Simulation summary

Within PBEsol, with independent particles, cubic RhSi (space group P213) (gap: HSE06, wavelength: 365, period: 100, width: 30, height: 150) is found to have a film refractive index at 365 nm of 3.12 and a k_film(365 nm) of 2.06.
Within r2SCAN, with independent particles, orthorhombic BiTaO4 (gap: own, wavelength: 365, pitch: 164, height: 292) is found to have a film refractive index at 365 nm of 2.70 and a k_film(365 nm) of 0.00.